First-principles data

GaIn3As3Sb (space group Pm, no. 6) by HISS+SOC -> volume of the unit cell 223.2 Å³, number of formula units Z 1, volume per atom 27.90 Å³
AlCu7 (space group Fm-3m, no. 225) by HISS -> unit cell volume (32 atoms) 389.6 Å³
AlP (space group I4mm) by OFR2 -> unit-cell volume (Z = 2) 70.00 Å³
Al4Be3O9 (space group P-1, no. 2) by r2SCAN -> unit cell volume (Z = 2) 261.4 Å³